Computed values

Within r2SCAN + spin-orbit coupling, hole carriers in Sr2SeO4F2 in C2/c is found to have a Seebeck coefficient at 300 K (doping 1e+18 per cm³) of 671 μV/K, a Seebeck coefficient at 300 K (doping 1e+19 per cm³) of 472 μV/K, a Seebeck coefficient at 300 K (doping 1e+20 per cm³) of 274 μV/K and a Seebeck coefficient at 300 K (doping 1e+21 per cm³) of 86 μV/K.
Co6La12Te in Im-3 was studied in r²SCAN, where its nearest neighbours (Co–Co) equals 2.26 Å, its nearest neighbours (La–Co) equals 2.76 Å and its nearest neighbours (La–Te) equals 3.79 Å.
1T-VSe2 in P-3m1 (applied [1-100]–[11-20] shear of +4.5%) was studied in LDA (remark: doubtful), where its lowest optical phonon at the zone centre (negative if imaginary) equals 150.7 cm⁻¹.
Within PBEsol, CuLaAg in P4/nmm is found to have a lowest optical phonon at the zone centre (negative if imaginary) of 70.71 cm⁻¹, a resistivity from phonons at 300 K (in the basal plane) of 52.79 μΩ cm, a resistivity from phonons at 300 K (along c) of 100.5 μΩ cm, an electron-phonon coupling constant λ of 1.204 and an electrons' mean free path at 300 K of 2.223 nm.
Zr2HfLuN in P4/mmm was studied in optB88-vdW (remark: doubtful: it includes the strain energy of another functional's geometry), where its energy of formation equals -0.73 eV per atom.
NiP5O14 in P21/c was studied in r2SCAN+U, where its mean Bader basin volume (Ni) equals 8.6 Å³, its mean Bader basin volume (P) equals 2.9 Å³ and its mean Bader basin volume (O) equals 16.2 Å³.
Within HSE06, LaTaO4 in Cmc21 (-1.5% biaxial strain in the (100) plane) is found to have a lowest optical phonon at the zone centre (negative if imaginary) of 43.20 cm⁻¹.
AcYK2Se4 in P2/m was studied in r2SCAN+rVV10, where its nearest neighbours (Y–Se) equals 2.90 Å, its nearest neighbours (Ac–Se) equals 3.08 Å and its nearest neighbours (K–Se) equals 3.25 Å.